Calculated properties

With r2SCAN + SOC, we obtain for KSrCoH6 (F-43m) a r2SCAN-calculated gap including spin-orbit effects of 2.34 eV.

With HSE06 + SOC, we obtain for electron carriers in Sr4SnO6 (R-3c) a peak τ-scaled power factor σS²/τ at 300 K of 2.5 ×10¹⁰ W/(m K² s), a peak τ-scaled power factor σS²/τ at 600 K of 6.8 ×10¹⁰ W/(m K² s) and a peak τ-scaled power factor σS²/τ at 900 K of 12 ×10¹⁰ W/(m K² s).

Calculations on BaCa2P2 (P-3m1) (+3% uniaxial strain along [11-20], other dimensions held) with r2SCAN meta-GGA yield a lowest optical-branch frequency at the BZ center (negative for an imaginary mode) of 75.72 cm-1, a relative permittivity εr (electronic contribution, averaged over directions) of 6.068 and a polarization-averaged long-wavelength refractive index of 2.463.

Calculations on SrPd5 (P6/mmm) with r2SCAN meta-GGA yield a superconducting gap Δ of 0.017 meV, a London length λL of 50 nm, a ξ of 3800 nm, an electronic specific heat coefficient γ including electron-phonon enhancement of 17 mJ/(K² mol of formula units), an electronic density of states N(EF) for both spin directions of 0.87 per eV per atom and an unscreened plasma energy ħω_pl of 4.7 eV.

With r2SCAN meta-GGA, we obtain for AcAuAsH (P3m1) an Ac-site Vzz of 10.0 ×10²¹ V/m², a ηQ(Ac) of 0.00, an As-site Vzz of -11.3 ×10²¹ V/m², a ηQ(As) of 0.00, an absolute value of the nuclear quadrupole coupling constant of arsenic of 84.9 MHz and a highest As NQR frequency of 42.5 MHz.

Calculations on Y3In2Al (P4/mmm) with r2SCAN meta-GGA yield a real dielectric function ε1(633 nm) of -4.7 and an imaginary dielectric function ε2(633 nm) of 27.

Calculations on holes in CuMgInTe3 (Cm) with HSE06 + SOC yield a maximum power factor divided by relaxation time at 300 K with a Seebeck coefficient magnitude of at least 100 μV/K of 5.9 ×10¹⁰ W/(m K² s).

With r2SCAN+SOC, we obtain for Sc2PbSb (Cmcm) an electronic density of states near the Fermi level (within about 0.2 eV) of 0.391 states/eV per atom.

With MS1, we obtain for PtAg (R-3m) (biaxial ε∥ = +0.5%, (0001) plane) a calculated bandgap energy of 0.00 eV.

Calculations on KBS2 (R-3c) with HSE06 hybrid DFT yield a calculated bandgap energy of 3.76 eV.

Calculations on Nb6AuIn (Pm-3) with r2SCAN meta-GGA yield a Nb-site Vzz of 8.13 ×10²¹ V/m², a ηQ(Nb) of 0.36, an absolute value of the nuclear quadrupole coupling constant of niobium of 62.9 MHz, a highest Nb NQR frequency of 10.4 MHz, an Au-site Vzz of 0.00 ×10²¹ V/m² and an In-site Vzz of 0.00 ×10²¹ V/m².

Calculations on Fe3RhIr (Cmcm) with r2SCAN meta-GGA yield a DOS at the Fermi level (SOC included) of 0.68 per eV per atom and a cohesion energy calculated with SO coupling of 5.27 eV atom⁻¹.